- tetragonal TiMoRu3Co3 (P4mm): r2SCAN unit-cell volume (Z = 1) 101.2 Å³
- trigonal HfSiPS2 (P-3m1): r2SCAN+rVV10 unit-cell volume (10 atoms) 214.7 Å³
- 2H-niobium disulphide: rVV10 unit-cell volume (6 atoms) 118.4 Å³
- tetragonal W3Cr4 (I4/mmm): r2SCAN unit-cell volume (14 atoms) 194.6 Å³
- δ-erbium sesquisulfide: r2SCANh unit-cell volume 690.9 Å³, number of formula units Z 6
- c-zirconium oxide: vdW-DF3-opt2 unit-cell volume (12 atoms) 131.8 Å³
- chalcopyrite cadmium silicon diarsenide: r2SCAN unit-cell volume 383.1 Å³, number of formula units Z 4
- trigonal GaB2N2P (P3m1): r2SCAN unit-cell volume (Z = 1) 58.60 Å³
- CaIrVO6 (C2/c): r2SCAN unit-cell volume 443.5 Å³, number of atoms in the cell 36, volume per atom 12.32 Å³
- tetragonal LaPdNiGe2 (P4/nmm): SevenNet-l3i5 (machine-learned potential) unit-cell volume 184.7 Å³, number of atoms in the cell 10
- monoclinic ZnTa2O6 (zinc tantalate) (C2): PBEsol unit-cell volume 222.3 Å³, number of formula units Z 2
- HfVMo2 (P2/m): SevenNet-l3i5 (machine-learned potential) unit-cell volume 66.50 Å³, number of formula units Z 1
- trigonal Ca2PdAu3Ga2 (P3m1): MACE-MPA-0 (machine-learned potential) unit-cell volume (8 atoms) 166.7 Å³
- C54 TiGe2 (Fddd): MS2 unit-cell volume 372.9 Å³, number of formula units Z 8
- Cu2Al2Se3S (Pm): PBEsol unit-cell volume 193.1 Å³, number of formula units Z 1
- InGaAl2O6 (R3): MACE-MPA-0 (machine-learned potential) unit-cell volume (hexagonal axes) 299.2 Å³, number of atoms in the cell 30